Calculated properties

TiPd2Cu (I4/mmm, tetragonal), on the lattice of HfPd2Cu
functional: r²SCAN
c-axis resistivity scaling figure of merit (ρ0λ): 11.18 10⁻¹⁶ Ω m²

Au2Ni2AsP (P4mm, tetragonal)
functional: r²SCAN
c-axis resistivity scaling figure of merit (ρ0λ): 10.61 10⁻¹⁶ Ω m²

Ti2Pd2InGa (P-6m2, hexagonal)
functional: PBEsol
c-axis resistivity scaling figure of merit (ρ0λ): 4.992 10⁻¹⁶ Ω m²

Hf4RhGa (P4/mmm, tetragonal)
functional: PBEsol
c-axis resistivity scaling figure of merit (ρ0λ): 27.79 10⁻¹⁶ Ω m²

GeSiC (P3m1, trigonal), at 1.5 GPa
functional: r²SCAN
c-axis resistivity scaling figure of merit (ρ0λ): 25.97 10⁻¹⁶ Ω m²

Al2RuGa3 (R-3m)
functional: PBEsol
c-axis resistivity scaling figure of merit (ρ0λ): 17.66 10⁻¹⁶ Ω m²

Zr3NbAg2 (P4/mmm, tetragonal), on the lattice of Zr3NbPd2
functional: r²SCAN
c-axis resistivity scaling figure of merit (ρ0λ): 15.96 10⁻¹⁶ Ω m²